First-principles data

According to r2SCAN+D3(BJ), TiLi2Br6 (space group P-31m) has a formation energy of -1.73 eV/atom.
At the r2SCAN with spin–orbit coupling level, NaLaSe2O6 (space group P2_1/c) shows a valence spin splitting of 0.00 meV, a valence spin splitting coefficient α of 0.00 eV Å, a conduction spin splitting of 0.00 meV and a conduction spin splitting coefficient α of 0.00 eV Å.
At the r2SCAN level, Pb2GeSe4O12 (space group P2_1/c) shows an electron density of states mass of 1.2 m_e, an effective density of conduction states at 300 K of 3.2e+19 per cm³, a distance to the next conduction band of 0.28 eV, a hole mass of 3.3 m_e, a hole density of states mass of 5.0 m_e and an effective density of valence states at 300 K of 2.8e+20 per cm³.
At the r2SCAN level, NiAs-type ScTe shows a highest phonon energy of 26 meV.
According to r2SCAN+rVV10, PuU2Tl3S6 (space group C2/m) has a volume of 26.9 Å³/atom.
At the r2SCAN+rVV10 with HSE06 band edges level, titanium at the niobium position (Ti_Nb) in NbOF3 (space group Cmcm) (remark: further charges may be stable) shows a zero phonon line (electron capture at charge 0) of 2.49 eV, a relaxation energy (electron capture at charge 0) of 2.14 eV, a mean phonon energy (electron capture at charge 0) of 45 meV, a lower bound on the Huang Rhys factor (electron capture at charge 0) of 47.5 and a classical barrier to nonradiative capture (electron capture at charge 0) of 0.01 eV.
According to r2SCAN+rVV10 with HSE06 band edges, an aluminum-on-phosphorus antisite defect (Al_P) in AlK3P2 (space group P-1) (lattice site 2i, frac. coords [0.5, 0.83, 0.32]) has an emission width at 300 K (hole capture at charge -1) of 0.31 eV.
At the LDA level, OsNbLiGe (space group F-43m) shows a formation energy of -0.40 eV/atom.
According to r2SCAN+U, CrInNa2F8 (space group Cmmm) has a field gradient Vzz (Na) of 0.72 ×10²¹ V/m², a field gradient's asymmetry (Na) of 0.51, a quadrupole coupling size (Na) of 1.80 MHz, a highest NQR line (Na) of 0.939 MHz, a field gradient Vzz (In) of 15.9 ×10²¹ V/m² and a field gradient's asymmetry (In) of 0.89.
At the r2SCAN level, TiSb2 (space group I4/mcm) shows a plasma energy of 1.6 eV, a root mean square Fermi speed of 0.38 ×10⁶ m/s, a coupling weighted logarithmic mean phonon energy of 15 meV, a coupling weighted root mean square phonon energy of 20 meV, a lambda times mean square phonon energy of 36 meV² and a phonon energy below which half of lambda lies of 14 meV.
At the r2SCAN level, AcYO2S (space group P4mm) shows a mean Bader charge (Y) of 2.16 e, a mean Bader charge (Ac) of 2.20 e, a mean Bader charge (O) of -1.45 e and a mean Bader charge (S) of -1.46 e.
At the r2SCAN level, TaCuS2 (space group R3m) shows a computed band gap of 0.28 eV.